Si(001)/TiSi interface, with Bi segregation by DFT (r2SCAN) -> interfacial energy σ 1.68 J/m2
YSi on Si(001), with segregated La by DFT (r2SCAN) -> interfacial energy σ 0.41 J/m2